Task: estimate the r²SCAN result for NiFeZrSi2 (I-4m2).
Answer: Zr 4d orbital occupancy per atom 3.1, occupied Zr 4d band center relative to the Fermi level -2.62 eV, Fe 3d orbital occupancy per atom 7.0, occupied Fe 3d band center relative to the Fermi level -1.99 eV, Ni 3d orbital occupancy per atom 8.9 and occupied Ni 3d band center relative to the Fermi level -2.68 eV

Task: estimate the r2SCAN+rVV10 result for Sn2Cr2S5 (Pc).
Answer: maximum local magnetic moment 2.70 μB, spontaneous magnetization 0.00 T and FM stabilisation energy against the most favourable competing order -80 meV per magnetic atom

Task: estimate the r²SCAN result for Ba2GdRuO6 (Fm-3m).
Answer: EFG tensor eigenvalue V_zz for O 4.99 ×10²¹ V/m², η_Q(O) 0.00, O NQCC (absolute value) 3.09 MHz and highest O NQR frequency 0.927 MHz

Task: estimate the r²SCAN result for BaAg6K4F24 (I4).
Answer: net magnetization 0.00 μB per atom

Q: What does r²SCAN give for the 155Gd Mössbauer spectrum of GdBiO3 (Cm)?
A: The Gd isomer shift relative to the SmPd3 source is 0.47 mm/s, the nuclear quadrupole coupling constant of gadolinium is 7.65 mm/s, the EFG tensor eigenvalue V_zz for Gd is 17.4 ×10²¹ V/m² and the η_Q(Gd) is 0.53.

Task: estimate the r2SCAN+rVV10 shifted to the HSE06 gap result for Cs2CeSnSe4 (P2/m).
Answer: static refractive index n(0) 2.80, ε_∞ 7.82, index of refraction n for 589 nm light 2.82, long-wavelength birefringence 0.687, 589 nm birefringence 0.500 and photon energy hν at the 1 per micron onset of direct absorption 0.95 eV

Task: estimate the r²SCAN result for Sn3Cu7Au2 (P3m1) (on the lattice of Ni2Cu7Sn3).
Answer: density of states within about 0.4 eV of the Fermi energy 0.193 states/eV per atom

Task: estimate the TASK result for AlPSSe3 (P1) (remark: doubtful).
Answer: reciprocal of the direction-averaged inverse hole effective mass 1.011 m0

Q: What does r²SCAN give for GaZnNi3MnBaGeAs (P4/nmm)?
A: The average volume per atom is 17.3 Å^3/atom.

Task: estimate the PET-OMat-S (machine-learned potential) result for AgTiZr (I4mm).
Answer: lowest Γ-point phonon frequency excluding acoustic modes (imaginary reported as negative) 114.6 cm-1

Q: What does r²SCAN give for Li2CrO4·2H2O (P212121)?
A: The electron effective mass m_n* (density of states) is 16 m0, the conduction-band effective DOS at room temperature is 1.6e+21 cm^-3, the energy separation between the two lowest conduction bands is 0.00 eV, the effective mass of holes is 34 m0, the hole DOS mass m_dh is 22 m0 and the effective valence band density of states (300 K) is 2.6e+21 cm^-3.

Q: What does r²SCAN give for calcium aluminum pentahydride (P21/c) (at 600 K)?
A: The κ_ph ∥ a is 2.8 W m-1 K-1, the κ_lat (b axis) is 2.7 W m-1 K-1 and the lattice thermal conductivity along [001] is 3.2 W m-1 K-1.